Calculated properties

Y2Ir2Ag (Immm) by DFT-r2SCAN -> second-order elastic constant C11 183 GPa, second-order elastic constant C12 119 GPa, second-order elastic constant C13 81.1 GPa, second-order elastic constant C22 182 GPa, second-order elastic constant C23 79.1 GPa, second-order elastic constant C33 188 GPa
PbTe2 (Pa-3), (001) surface, 7.6 Å film by r²SCAN+rVV10 -> surface electron affinity (EA) 3.45 eV
Pd2Pt6In (P42/mnm) by DFT-r2SCAN -> unscreened plasma energy of the conduction electrons 4.62 eV, negative of the ratio of the real to the imaginary part of the permittivity at 633 nm 0.82, fraction of incident sunlight absorbed by an opaque specimen 26 %, daylight transmittance of a 10 nm film 22 %, spectral width of the indefinite-permittivity range 0.00 eV, ⟨ε2^inter⟩ (800–2500 nm) 60
Sr2ZnBiSb (Cmc21) by r²SCAN+rVV10 shifted to the HSE06 gap -> na(589 nm) 4.51, refractive index nb at 589 nm 3.99, refractive index along the c axis at 589 nm 3.97
V2MoPt (P4/mmm) by DFT-r2SCAN -> n(V 3d) per atom summed over filled states 3.8, band center ε_3d − EF of occupied V states -2.15 eV, n(Mo 4d) per atom summed over filled states 5.4, band center ε_4d − EF of occupied Mo states -2.57 eV, n(Pt 5d) per atom summed over filled states 8.9, band center ε_5d − EF of occupied Pt states -4.23 eV
VRuRhAl (F-43m) by DFT-r2SCAN -> saturation magnetic polarisation Js 0.22 T, degree of spin polarisation at the Fermi energy 96 %
Ho2Mg (I4/mmm) by r²SCAN+rVV10 -> middle principal plasma frequency normalised by the highest 1, solar absorptance of a flat surface 42 %, visible light transmittance of a film 10 nm thick 24 %, negative of the ratio of the real to the imaginary part of the permittivity at 633 nm 0.00, R at 633 nm 51 %, ΔR between polarizations at 633 nm 4 points
Sr4GeP4 (P42/nmc) by r²SCAN+rVV10 -> electric field gradient Vzz at Sr -3.00 ×10²¹ V/m², Sr-site field-gradient asymmetry parameter 0.64, Sr quadrupolar coupling magnitude 22.1 MHz, highest-frequency Sr NQR line 3.56 MHz, electric field gradient Vzz at Ge 0.31 ×10²¹ V/m², Ge-site field-gradient asymmetry parameter 0.00
PbRuF6 (P-1) by DFT-r2SCAN -> formation energy -2.22 eV/atom
KAlSb4 (Pnma), temperature: 300 by r²SCAN+rVV10 -> lattice thermal conductivity κL in the c direction at 300 K from the phonon BTE with the r2SCAN functional 0.79 W/m·K
K2HgPbO4 (P2/m) by SevenNet-l3i5 (machine-learned potential) -> cell volume per atom 16.9 Å³/atom
cubic BAs (F-43m), N on As's site, in the growth that favours it most by r²SCAN with HSE06 band edges -> defect formation energy of the 0 charge state for EF at the valence band edge 3.86 eV, defect formation energy of the -1 charge state for EF at the valence band edge 5.50 eV
Sb4Te2S (R-3m) by G0W0 from HSE06 with spin-orbit coupling -> E_inv (G0W0, negative for inverted bands) -1.02 eV, energy margin of the topological classification (G0W0) 1.00 eV, lasting inversion energy from one-shot GW 0.00 eV
RuAl2(001)/Y2SiO5(11-1) by r²SCAN+rVV10 -> ideal work of separation (W_sep) 1.21 J/m2, minimum interfacial distance 1.84 Å, interface dipole 1.70 eV
BaAuSi (P-6m2) by SevenNet-l3i5 (machine-learned potential) -> formation energy -0.60 eV/atom
Rb3Ho2TmO6 (C2/m) by DFT-r2SCAN (remark: 4f levels left out) -> theoretical direct band gap 4.22 eV